Cs1 Li1 Na1 S4 Ta1 in I-4, at a pressure of 3 GPa / SCAN0 / calculated smallest direct gap: 4.603 eV
TiPtS2Se2 in Cm / HSE03 / calculated smallest direct gap: 1.143 eV
(0001)-oriented Bi2 Mg3 surface in R-3c, 11.5 Å thick / HSE06 / calculated smallest direct gap: 1.013 eV
SnSi3 in P3m1 / r2SCAN (remark: doubtful: the gap is so narrow that the bands may be crossed or inverted) / calculated smallest direct gap: 0.370 eV
F6 K1 La1 Pb1 in P3 / r2SCAN / calculated smallest direct gap: 5.646 eV
F8 Tl1 V1 in Amm2, ε_[001] = +1%, uniaxial / M06-SX / calculated smallest direct gap: 4.732 eV
Mg2 Pb1 Sb4 Si1 in I-4, +0.8% equibiaxial strain in (001) / PBEsol / calculated smallest direct gap: 0.288 eV
Ag4 S6 Se1 Te1 Tl4 in P1, ε_[001] = +3.6%, uniaxial / HSE06 / calculated smallest direct gap: 0.277 eV
Al2PAs in P3m1, +2.4% biaxial strain in the (0001) plane, other dimensions held / HSE06 / calculated smallest direct gap: 2.392 eV / energy relative to the unstrained cell: 15.21 meV/atom / mean in-plane stress, positive in tension: 4.503 GPa
Ag2 Si1 Te4 Zn1 in I-4, at the lattice parameters of Ag₂ZnTiTe₄ / HSE06 / calculated smallest direct gap: 1.469 eV
Cl5 Na4 Tl1 in Immm / HSE06 / calculated smallest direct gap: 4.038 eV / shear modulus (Hill average): 11.55 GPa / Young's modulus (Hill average): 29.56 GPa / Poisson's ratio (Hill average): 0.280 / longitudinal speed of sound in a polycrystal: 3.489 km/s / transverse speed of sound in a polycrystal: 1.930 km/s
Ag4SiGeSe6 in Cm / HSE06 / calculated smallest direct gap: 0.306 eV
Cl1 La1 Li1 N1 in R3m / r2SCAN0 / calculated smallest direct gap: 4.358 eV
Ga1 In2 N6 Sc3 in Pm / HSE06 / calculated smallest direct gap: 2.676 eV
As3 B7 N4 in I-4m2 / r2SCAN+rVV10 / calculated smallest direct gap: 0.259 eV
In1 N4 Sc3 in I4/mmm, at a pressure of 1.5 GPa / HSE06 / calculated smallest direct gap: 1.796 eV